hexagonal AcAs (P6₃/mmc, hexagonal) by r²SCAN+rVV10 => magnetic moment per formula unit 0.00 μB
orthorhombic BaAu (Pnma, orthorhombic) by PBE => magnetic moment per formula unit 0.00 μB
beta-Mn₂V₂O₇ (C2/m, monoclinic) by PBEsol0 (remark: not the ground state) => magnetic moment per formula unit 10.00 μB
orthorhombic La₄NiPt₅Mn₂Si₈ (Fmm2, orthorhombic) by PBEsol (remark: another spin order may be lower) => magnetic moment per formula unit 5.18 μB
LiAsF6 (R-3) by r²SCAN+rVV10 => magnetic moment per formula unit 0.00 μB
AuPH2 (I-42d) by r²SCAN+rVV10 => magnetic moment per formula unit 0.00 μB
cubic NbCu₂ (Fd3̄m, cubic) by rSCAN (remark: another spin order may be lower) => magnetic moment per formula unit 1.30 μB
hexagonal TiVGaC (P6₃mc, hexagonal) by r2SCAN => magnetic moment per formula unit 0.00 μB